Computed values

* Ba<sub>3</sub>SeF<sub>3</sub> (space group No. 148): r2SCAN+rVV10 shifted to the HSE06 gap calculated absorption onset energy minus bandgap 0.10 eV, energy at which direct absorption first reaches 10 per micrometre 1.22 eV, direct optical absorption coefficient α at λ = 589 nm 25 per μm, maximum theoretical PV efficiency for a 0.5-micrometer-thick absorber (direct absorption only) 28.3 %
* Y<sub>2</sub>MgS<sub>4</sub> (space group No. 36): r2SCAN shifted to the HSE06 gap calculated absorption onset energy minus bandgap 0.90 eV, energy at which direct absorption first reaches 10 per micrometre 3.85 eV, direct optical absorption coefficient α at λ = 589 nm 0.00 per μm, maximum theoretical PV efficiency for a 0.5-micrometer-thick absorber (direct absorption only) 3.5 %